Task: estimate the r²SCAN result for the (102) surface of CrMn7Si2B3 in Pmmn.
Answer: adsorption energy of whole N2 in r2SCAN -0.51 eV